Simulation summary

Q: What does r²SCAN give for CoAl3 [No. 136]?
A: The 3d-projected electron count per Co site in the occupied bands is 8.2, the centroid of the occupied Co 3d PDOS (EF = 0) is -2.35 eV, the 3p-projected electron count per Al site in the occupied bands is 2.1 and the centroid of the occupied Al 3p PDOS (EF = 0) is -4.21 eV.

Task: estimate the r²SCAN result for La2ScAl [P4mm].
Answer: La 5d PDOS at EF (states/eV/La atom) 0.82, La 4f PDOS at EF (states/eV/La atom) 0.10, Sc 3d PDOS at EF (states/eV/Sc atom) 0.72 and Al 3p PDOS at EF (states/eV/Al atom) 0.44

Task: estimate the r²SCAN result for Ni6SnS2 [I4mm].
Answer: electronic density of states N(EF) with SO coupling 0.56 per eV per atom

Task: estimate the GGA-PBEsol result for the (1 0 0) face of IrCuB [No. 43] (slab thickness = 8.6 Å).
Answer: electron work function 5.10 eV

Task: estimate the r²SCAN result for Rb2LiHg3F12 [No. 5].
Answer: volume per atom 18.6 Å³ per atom

Task: estimate the HSE06 with spin–orbit coupling result for hole carriers in KLiPO3F·H2O [No. 14] (remark: The holes are so heavy that they may hop rather than move in bands, which the calculation assumes).
Answer: thermopower at 600 K for a doping level of 1e+18 cm⁻³ 800 μV/K, thermopower at 600 K for a doping level of 1e+19 cm⁻³ 601 μV/K, thermopower at 600 K for a doping level of 1e+20 cm⁻³ 403 μV/K and thermopower at 600 K for a doping level of 1e+21 cm⁻³ 200 μV/K

Task: estimate the r²SCAN result for TaVS [No. 14].
Answer: principal component of the electric field gradient at the tantalum site 16.9 ×10²¹ V/m², asymmetry parameter η of the Ta EFG tensor 0.38, Ta quadrupolar coupling constant CQ (absolute value) 1294 MHz, highest zero-field quadrupole resonance frequency of the Ta nuclei 273 MHz, principal component of the electric field gradient at the vanadium site 2.63 ×10²¹ V/m² and asymmetry parameter η of the V EFG tensor 0.34

Task: estimate the r2SCAN with spin–orbit coupling result for conduction electrons in HfZrTiNi2Pd2As4 [No. 6] (remark: The undoped crystal's own electrons and holes change the coefficient by 10 μV/K or more up to 10²⁰ per cm³ at 300 K, up to 10²¹ at 600 K and up to 10²¹ at 900 K, and the second set's often at heavier doping and lower temperature too. Those values hang on the overlap, and on giving electrons and holes the same relaxation time. r2SCAN can close a real gap. HSE06 gives these bands no gap).
Answer: largest ratio of power factor to scattering time at 300 K 9.3 ×10¹⁰ W/(m K² s), largest ratio of power factor to scattering time at 600 K 11 ×10¹⁰ W/(m K² s) and largest ratio of power factor to scattering time at 900 K 6.2 ×10¹⁰ W/(m K² s)

Q: What does r²SCAN give for alpha-europium(II) metaborate?
A: The elastic modulus c44 is 18.4 GPa, the elastic modulus c55 is 20.2 GPa and the elastic modulus c66 is 77.2 GPa.

Task: estimate the r²SCAN result for VNi12Zn3 [No. 123].
Answer: calculated energy gap 0.00 eV

Q: What does MS1 give for Ta3W3Au2 [No. 148] (superlattice period 2 + 2)?
A: The density of states within about 0.4 eV of the Fermi energy is 0.883 states/eV per atom.

Q: What does r²SCAN give for La2RuPdC [No. 123]?
A: The real part of the dielectric constant at a wavelength of 633 nm is -2.7 and the absorptive part ε2 of the complex permittivity for 633 nm light is 17.

Task: estimate the r2SCAN+rVV10 result for cubic BaCl2 [Fm-3m].
Answer: Ba RMS displacement per axis at 298 K 0.119 Å and Cl RMS displacement per axis at 298 K 0.130 Å

Task: estimate the r²SCAN result for Ag2Au3Ge [Cmmm].
Answer: absorptive part of the interband relative permittivity at 0.5 eV 62, absorptive part of the interband relative permittivity at 0.75 eV 53, absorptive part of the interband relative permittivity at 1 eV 37, absorptive part of the interband relative permittivity at 1.25 eV 29, absorptive part of the interband relative permittivity at 1.5 eV 23 and absorptive part of the interband relative permittivity at 2 eV 14

Task: estimate the r²SCAN result for La3Ni2Ru2P4 [No. 164].
Answer: D(EF) 0.65 per eV per atom

Task: estimate the GGA-PBEsol result for NaSbO2 [C2/c] (remark: doubtful: it relaxed to a cell whose proportions differ from the given one's by over 8%).
Answer: calculated energy gap 1.24 eV